orthorhombic Hf-Fe-Ga compound HfFeGa2 (Cmcm); SevenNet-0 (machine-learned potential); volume of the conventional unit cell: 245.5 Å³; number of formula units Z: 4
orthorhombic hafnium tin oxide Hf3SnO8 (Pmmm); DFT (r2SCAN); unit cell volume: 299.0 Å³; number of atoms in the cell: 24
orthorhombic strontium calcium copper hydride SrCaCuH5 (Ama2); r²SCAN+rVV10; unit-cell volume (32 atoms): 399.4 Å³
BaSc2SnO6 (P4/mmm); PET-OMat-S (machine-learned potential); cell volume: 142.3 Å³; number of atoms in the cell: 10
wurtzite zinc oxide (P63mc); BLYP+D3(BJ); unit-cell volume (Z = 2): 48.49 Å³
InAl3P3N (P3m1); hybrid DFT (HSE06); unit-cell volume: 151.4 Å³; number of atoms in the cell: 8
BaMg2CoH8 (P-3m1); r²SCAN+rVV10; cell volume V: 121.2 Å³; number of atoms in the cell: 12
C15 Fe2Hf; DFT (r2SCAN); unit cell volume: 345.4 Å³; number of atoms in the cell: 24; volume per atom: 14.39 Å³